DFT results

With MACE-MPA-0 (machine-learned potential), we obtain for SrSc$_{2}$HfO$_{6}$ (No. 155) a conventional cell volume (hexagonal axes, 30 atoms) of 386.7 Å³ and a volume per atom of 12.89 Å³.
With PBEsol, we obtain for Nb$_{2}$VMo (No. 123) a conventional cell volume of 63.15 Å³ and a number of formula units Z of 1.
With SevenNet-0+D3(BJ) (machine-learned potential), we obtain for BaAl$_{2}$SnO$_{6}$ (No. 155) a conventional cell volume (hexagonal axes, Z = 3) of 335.6 Å³.
With PBE, we obtain for Ga4In4AsP3Sb4 (P3m1) a conventional cell volume of 457.2 Å³ and a number of formula units Z of 1.
Calculations on nickeline (nickel monoarsenide) with r2SCAN yield a conventional cell volume of 56.32 Å³, a number of atoms in the cell of 4 and a volume per atom of 14.08 Å³.
Calculations on MgGe2O5 (Cmcm) with r2SCAN yield a conventional cell volume (Z = 4) of 339.0 Å³.
Calculations on Mg4SiSn (P4/mmm) with PET-OMAD-S (machine-learned potential) yield a conventional cell volume of 139.3 Å³ and a number of formula units Z of 1.
Calculations on PtRh$_{2}$CoAl$_{4}$ (No. 12) with PBEsol yield a conventional cell volume (16 atoms) of 208.4 Å³.
Calculations on mullite-type Bi$_{2}$Fe$_{4}$O$_{9}$ with vdW-DF-cx yield a conventional cell volume (Z = 2) of 397.2 Å³.
Calculations on Zr$_{3}$Ni (No. 223) with EAM (force field) yield a conventional cell volume (Z = 2) of 158.4 Å³.
Calculations on titanium(IV) oxide (TiO$_{2}$) (No. 137) with PBE (remark: doubtful) yield a conventional cell volume of 61.20 Å³ and a number of formula units Z of 2.
Calculations on HfTi4ZrN6 (P4/mmm) with r2SCAN yield a conventional cell volume (12 atoms) of 125.0 Å³ and a volume per atom of 10.42 Å³.